Calculated properties

When Ba₂ZnIn₃Sn₄ (P4̄m2, tetragonal) is calculated with r²SCAN, the ρλ figure of merit along the worst transport axis is 186 ×10⁻¹⁶ Ω m². We ran r²SCAN on Ba₆ZnGa₃ (P2₁/m, monoclinic) and found that its ρλ figure of merit along the worst transport axis is 79.8 ×10⁻¹⁶ Ω m². When La2FeSi2 (C2/m) is calculated with r²SCAN, the ρλ figure of merit along the worst transport axis is 80.5 ×10⁻¹⁶ Ω m². We ran r²SCAN on Sc₃Pd₁₂Cu (P4/mmm, tetragonal) and found that its ρλ figure of merit along the worst transport axis is 20.9 ×10⁻¹⁶ Ω m². We ran r²SCAN on Ag₂TeO₄ (Pbam, orthorhombic) and found that its ρλ figure of merit along the worst transport axis is 842 ×10⁻¹⁶ Ω m². We ran r²SCAN on CaCuMnSe₃ (P2₁/m, monoclinic) and found that its ρλ figure of merit along the worst transport axis is 77.1 ×10⁻¹⁶ Ω m² and its transport spin polarisation is 74 %. When Sc4RuGa (P4/mmm) is calculated with r²SCAN, the ρλ figure of merit along the worst transport axis is 117 ×10⁻¹⁶ Ω m². We ran r²SCAN on Tl₃MnCr₂S₆ (C2/m, monoclinic) and found that its ρλ figure of merit along the worst transport axis is 70.9 ×10⁻¹⁶ Ω m² and its transport spin polarisation is 98 %. When Cr₂MnGaN (Pmm2, orthorhombic) is calculated with r²SCAN, the ρλ figure of merit along the worst transport axis is 30.6 ×10⁻¹⁶ Ω m². We ran r²SCAN on La₃RhAu (Cmcm, orthorhombic) and found that its ρλ figure of merit along the worst transport axis is 24.1 ×10⁻¹⁶ Ω m². When Mg5CuGa4 (P4/mmm) is calculated with r²SCAN, the ρλ figure of merit along the worst transport axis is 9.56 ×10⁻¹⁶ Ω m². When V₂AuC (R3̄m, rhombohedral) is calculated with r²SCAN, the ρλ figure of merit along the worst transport axis is 19.7 ×10⁻¹⁶ Ω m². We ran r²SCAN on V₄Mo₂Al₃ (C2/m, monoclinic) and found that its ρλ figure of merit along the worst transport axis is 24.5 ×10⁻¹⁶ Ω m². When ScAg₂Zn₂ (Cm, monoclinic) is calculated with r²SCAN, the ρλ figure of merit along the worst transport axis is 20.7 ×10⁻¹⁶ Ω m². We ran r²SCAN on Ca₂CuP₂ (C2/m, monoclinic) and found that its ρλ figure of merit along the worst transport axis is 408 ×10⁻¹⁶ Ω m². We ran r²SCAN+rVV10 on K₄Pu₃ZrSe₈ (R3̄m, rhombohedral) and found that its ρλ figure of merit along the worst transport axis is 378 ×10⁻¹⁶ Ω m² and its transport spin polarisation is 100 %. When Sn₄Sb₂AsSe (Fmm2, orthorhombic) is calculated with r²SCAN+rVV10, the ρλ figure of merit along the worst transport axis is 22.2 ×10⁻¹⁶ Ω m². When Sr2IrN (I-42d) is calculated with r²SCAN+rVV10, the ρλ figure of merit along the worst transport axis is 76.5 ×10⁻¹⁶ Ω m². We ran r²SCAN on beta-Au₇Ga₂ and found that its ρλ figure of merit along the worst transport axis is 19.9 ×10⁻¹⁶ Ω m². When Tm3Os (Pnma) is calculated with r²SCAN, the ρλ figure of merit along the worst transport axis is 35.9 ×10⁻¹⁶ Ω m². When SrY₂Pt₉ (R3̄m, rhombohedral) is calculated with r²SCAN, the ρλ figure of merit along the worst transport axis is 21.8 ×10⁻¹⁶ Ω m². When CoPd3Pt4 (I4/mmm) is calculated with r²SCAN, the ρλ figure of merit along the worst transport axis is 10.2 ×10⁻¹⁶ Ω m² and the transport spin polarisation is 14 %. When NpIr₃B₂ (P6/mmm, hexagonal) is calculated with r²SCAN, the ρλ figure of merit along the worst transport axis is 27.1 ×10⁻¹⁶ Ω m² and the transport spin polarisation is -6 %. When MnAu₆Zn₂ (C2/m, monoclinic) is calculated with r²SCAN, the ρλ figure of merit along the worst transport axis is 19.4 ×10⁻¹⁶ Ω m².